formula, symmetry, system, method, remark, result
half-Heusler ScPdSb, F-43m, -, r2SCAN shifted to the HSE06 gap, -, coefficient of direct absorption for 589 nm light 32 per μm; ideal solar cell efficiency for a 0.5 μm thick absorber with direct absorption only 5.8 %
delta3-molybdenum mononitride, -, -, optB88-vdW, -, total magnetic moment per atom 0.00 μB/atom
C12H8FeMoN2O4, "P21/m, #11", -, r2SCAN+rVV10, -, b-axis hole effective mass 1.9 m₀; m*_h (13° off [101]) 7.8 m₀; m*_h (3° off [10−1]) 35 m₀
BaLa5Te6, "C2/m, #12", -, r2SCAN+rVV10, -, stiffness coefficient c46 25.1 GPa
AgCo2S4, "Fd-3m, #227", -, HSE06 hybrid DFT, -, computed E_gap 0.00 eV
LuNiC2, Amm2, -, r2SCAN meta-GGA, -, stiffness coefficient c44 146 GPa; stiffness coefficient c55 93.6 GPa; stiffness coefficient c66 88.1 GPa
ZrI3 (zirconium triiodide), "P63/mcm, #193", -, r2SCAN+rVV10, -, imaginary part of the interband dielectric function at 3 eV 4.2; imaginary part of the interband dielectric function at 5 eV 3.8
Sr2AgAuPSb, Cm, -, MS-B86bl, doubtful: it includes the strain energy of another functional's geometry, heat of formation -0.82 eV/atom
Zr3Ir6Si5, Pmmn, -, r2SCAN meta-GGA, -, ρλ along the worst axis 36.5 ×10⁻¹⁶ Ω m²
Nb3CN2, "Ima2, #46", -, DFT (PBEsol), -, atomic volume 11.5 A^3/atom
Fr2LiLaBr6, "Fm-3m, #225", -, r2SCAN meta-GGA, -, "E_g (r2SCAN, no SOC) 4.42 eV"
BaSnF6 (barium hexafluorostannate), "Fm-3m, #225", -1.6% biaxial strain in the (001) plane, PET-MAD-S 1.6 (machine-learned potential), -, lowest optical phonon frequency at Γ (imaginary shown as negative) -53.03 cm^-1
Y3Te4, R-3m, -, vdW-DF-cx, -, mass per unit volume 5.82 g/cc; signed distance to the hull of all other phases (positive above) 93 meV atom⁻¹; N(E_F) 0.26 per eV per atom
Sr2Ga5Sn, Cmcm, -, r2SCAN meta-GGA, -, heat of formation -0.48 eV/atom
Sc2In4Te3S5, "Pm, #6", -, OFR2, -, DOS within ~0.4 eV of E_F 0.323 states/eV per atom
MgAu3Zn2, P4/mmm, -, r2SCAN meta-GGA, -, reflection dip wavelength λ_dip 660 nm; reflectivity at the dip wavelength 71 %